orthorhombic As₂O₅, Ge incorporated on the As sublattice, site 4a: 0.12 0.65 0.9 by HSE06 → charge-state transition level (0/+) referenced to the VBM 0.67 eV, charge-state transition level (0/+) under the CBM 3.10 eV, charge-state transition level (-/0) referenced to the VBM 1.10 eV, charge-state transition level (-/0) under the CBM 2.67 eV
hexagonal La2O3 (P-3m1), Co on La's site by r2SCAN with HSE06 band edges → charge-state transition level (2-/-) referenced to the VBM 4.15 eV, charge-state transition level (2-/-) under the CBM 1.14 eV, charge-state transition level (3-/2-) referenced to the VBM 4.52 eV, charge-state transition level (3-/2-) under the CBM 0.77 eV, charge-state transition level (4-/3-) referenced to the VBM 5.11 eV
glassy O-Al-Hf (25 at.% Al and 12.5 at.% Hf, balance O), I incorporated on the O site, site-averaged by HSE06 (remark: this method failed its lab check; a learned potential made the glass; the carrier often lies away from the defect) → charge-state transition level (0/+) referenced to the VBM 4.87 eV, charge-state transition level (0/+) under the CBM 0.86 eV
BiSb3Te6 (Cm), Te on Bi's site by r2SCAN+rVV10 with HSE06 band edges → charge-state transition level (0/+) referenced to the VBM 0.42 eV, charge-state transition level (0/+) under the CBM 0.10 eV